Calculated properties

With hybrid DFT (HSE06), we obtain for a nearest-neighbor C_O–Ga_Si pair in alpha-quartz silica (remark: C_O–Ga_Si can rearrange into a lower defect) a total spin moment for q = 0 of 1 μB, a total spin moment for q = -1 of 2 μB and a total spin moment for q = -2 of 1 μB.